Computed values

crystal & method & remark & index of refraction at 1550 nm \\
\hline
amorphous Ge28Se72 & r2SCAN with HSE06's shift & a learned potential made the glass & 2.457 \\